Calculated properties

PbSb2S2Te2 [R3m] by DFT-LDA → unit cell volume (hexagonal axes) 563.5 Å³, number of formula units Z 3
tetragonal V$_2$MoSi$_2$ [P4/mbm, tetragonal] by HSE06 hybrid DFT → unit cell volume 132.0 Å³, number of atoms in the cell 10
monoclinic GaVO$_4$ [C2/m, monoclinic] by r2SCAN meta-GGA → unit-cell volume 271.4 Å³, number of formula units Z 4
orthorhombic BeZn$_4$SeTe$_4$ [Imm2, orthorhombic] by DFT (PBEsol) → cell volume (Z = 2) 509.6 Å³
trigonal Ca$_2$LuH$_7$ [P3m1, trigonal] by r2SCANh → unit cell volume 107.9 Å³, number of formula units Z 1
Sc5Bi4Se [I4/mmm] by r2SCAN meta-GGA → volume of the unit cell 518.0 Å³, number of formula units Z 2
rhombohedral CdHgS$_2$ [R3m, rhombohedral] by DFT-LDA → cell volume (hexagonal axes, 12 atoms) 293.5 Å³
orthorhombic CsSrBi [Pnma, orthorhombic] by r2SCAN+rVV10 → cell volume 543.1 Å³, number of atoms in the cell 12, volume per atom 45.26 Å³
Cd3Be5S4Se4 [P3m1] by MACE-MPA-0 (machine-learned potential) → unit cell volume 320.0 Å³, number of atoms in the cell 16, volume per atom 20.00 Å³
AgGaO2 [R3m] by DFT (PBEsol) → unit-cell volume (hexagonal axes) 138.7 Å³, number of formula units Z 3
hexagonal YMgTl [P$\bar{6}$2m, hexagonal] by r2SCAN meta-GGA → volume of the unit cell 227.9 Å³, number of atoms in the cell 9
chalcopyrite AgGaS2 [I-42d] by DFT (PBEsol) → volume of the unit cell 339.6 Å³, number of atoms in the cell 16
tetragonal Y$_4$ZnAl$_3$ [P4/mmm, tetragonal] by r2SCAN+SOC → volume of the conventional unit cell 185.7 Å³, number of atoms in the cell 8
tetragonal NbTi$_3$P$_2$ [I4mm, tetragonal] by MS-PBEl → unit-cell volume 179.1 Å³, number of atoms in the cell 12
tetragonal IrNi$_5$Zn$_4$ [P4/mmm, tetragonal] by DFT (PBEsol) → unit-cell volume 116.4 Å³, number of atoms in the cell 10
half-Heusler YPdSb [F-43m] by r2SCAN+rVV10 → unit cell volume (12 atoms) 280.8 Å³
trigonal Sn$_2$Si$_6$CGe$_7$ [P3m1, trigonal] by PET-OMat-S (machine-learned potential) → volume of the unit cell 354.8 Å³, number of atoms in the cell 16
tetragonal KSn$_2$Cl$_5$ [I4/mcm, tetragonal] by HSE06+D3 → unit cell volume 844.8 Å³, number of atoms in the cell 32, volume per atom 26.40 Å³
Mg3Sn5 [Pmmm] by DFT (PBEsol) (remark: doubtful: it relaxed to a cell whose proportions differ from the given one's by over 8%) → cell volume 192.8 Å³, number of atoms in the cell 8
half-Heusler NbFeSb by DFT-LDA → volume of the unit cell (Z = 4) 198.4 Å³
monoclinic Sc$_3$Bi$_2$S [C2/m, monoclinic] by SevenNet-l3i5 (machine-learned potential) → cell volume V (12 atoms) 286.6 Å³
CdCl2-type NiI2 [R-3m] by optB88-vdW → volume of the conventional unit cell (hexagonal axes, 9 atoms) 261.6 Å³
monoclinic Zn$_2$GeSiN$_4$ [Pm, monoclinic] by PET-OMAD-S (machine-learned potential) → volume of the conventional unit cell 87.88 Å³, number of atoms in the cell 8
tetragonal La$_2$PtSiO$_6$ [P4/mmm, tetragonal] by DFT (PBE) → volume of the conventional unit cell (10 atoms) 126.5 Å³
trigonal Nb$_9$C$_8$S$_2$ [P$\bar{3}$m1, trigonal] by DFT (PBE) → conventional cell volume 244.7 Å³, number of atoms in the cell 19
rock-salt CeN by vdW-DF-cx → cell volume 125.4 Å³, number of formula units Z 4, volume per atom 15.67 Å³
hexagonal YC [P6$_3$/mmc, hexagonal] by SOGGA11 → unit cell volume (Z = 2) 66.94 Å³, volume per atom 16.74 Å³
monoclinic Cd$_2$Ge$_3$O$_8$ [C2/m, monoclinic] by MACE-MPA-0 (machine-learned potential) → unit cell volume 310.5 Å³, number of atoms in the cell 26
Sc6PdTe2 [P-62m] by r2SCAN meta-GGA → volume of the conventional unit cell (Z = 1) 200.2 Å³
trigonal MoSi$_5$Sn$_6$ [P3m1, trigonal] by r2SCAN+D3(BJ) → unit cell volume 329.6 Å³, number of formula units Z 1, volume per atom 27.47 Å³
monoclinic Ge$_3$Se$_4$ [C2/m, monoclinic] by r2SCAN meta-GGA → unit cell volume (Z = 2) 322.3 Å³, volume per atom 23.02 Å³
orthorhombic La$_3$Pt$_4$Al$_4$ [Immm, orthorhombic] by r2SCAN meta-GGA → cell volume (Z = 2) 451.4 Å³, volume per atom 20.52 Å³